Computed values

DFT-r2SCAN run on tetragonal Ti₂TaCu (I4/mmm) (remark: doubtful: it includes the strain energy of another functional's geometry) finished: energy of formation = 0.02 eV per atom
DFT (LDA) run on monoclinic Sn₂PbSiO₈ (C2/m) finished: energy of formation = -1.97 eV per atom
DFT-r2SCAN run on rhombohedral Sc₃ZrCo₃Pd₄Sn₄ (R3m) finished: energy of formation = -0.63 eV per atom
vdW-DF3-opt2 run on LBO (LiB3O5) (Pna21) finished: energy of formation = -2.56 eV per atom [observed: formation enthalpy = -1113.7 kcal/mol for Li2B6O10 (polycrystal, 298 K, solution calorimetry)]
DFT-PBEsol run on monoclinic NaCd₂ScSe₃S (Cm) finished: energy of formation = -0.96 eV per atom
r2SCAN+rVV10 run on monoclinic Sc₂Cl₃ (scandium sesquichloride) (C2/m) finished: energy of formation = -2.08 eV per atom
revPBE+D3 run on K3B6O10Cl (R3m) finished: energy of formation = -2.34 eV per atom
DFT-r2SCAN run on tetragonal BaAu₂F₈ (I4̄) finished: energy of formation = -2.10 eV per atom
DFT-r2SCAN run on Ba2Ca (Pnma) finished: energy of formation = 0.03 eV per atom
DFT-r2SCAN run on monoclinic Sc₄As₂PSe (P2/m) finished: energy of formation = -1.72 eV per atom
DFT-r2SCAN run on hexagonal La₅Pb₃P (P6₃/mcm) finished: energy of formation = -1.07 eV per atom
DFT-r2SCAN run on tetragonal ordered YIr₂Sn₀.₅Ge₁.₅ (P4̄m2) finished: energy of formation = -0.77 eV per atom
PET-OMat-S (machine-learned potential) run on half-Heusler HfCoBi (F4̄3m) finished: energy of formation = -0.34 eV per atom
MS0 run on hexagonal CaAl₂Si₂ (P6₃/mmc) (remark: doubtful: it includes the strain energy of another functional's geometry) finished: energy of formation = -0.26 eV per atom
BEEF-vdW run on monoclinic Fe₃Co₅Ni₂ (Cm) (remark: doubtful: it includes the strain energy of another functional's geometry) finished: energy of formation = 0.05 eV per atom
DFT-r2SCAN run on tetragonal Cu₃GaSe₄ (I4̄2m) finished: energy of formation = -0.40 eV per atom